Calculated properties

* ScAg3Sb2 (P4mm, #99): r²SCAN+rVV10 unit cell volume (Z = 13) 1691 Å³
* Sr2ZrPbO6 (C2/m): r2SCAN meta-GGA unit cell volume (20 atoms) 286.1 Å³
* fcc Co: DFT (PBE) unit cell volume (4 atoms) 43.96 Å³, volume per atom 10.99 Å³
* FeCo3Ni3 (I4mm, #107): r2SCAN meta-GGA unit cell volume 151.2 Å³, number of atoms in the cell 14
* V5Al2 (C2/m, #12): PET-OMat-S (machine-learned potential) unit cell volume 197.0 Å³, number of formula units Z 2
* IrAl (P3m1, #156): PET-OMat-S (machine-learned potential) unit cell volume 116.8 Å³, number of formula units Z 4
* Ga3AlPAs3 (R3m, #160): r²SCAN0 unit cell volume (hexagonal axes) 524.5 Å³, number of formula units Z 3, volume per atom 21.85 Å³
* magnesiochromite (MgCr2O4): vdW-DF2 unit cell volume 616.6 Å³, number of atoms in the cell 56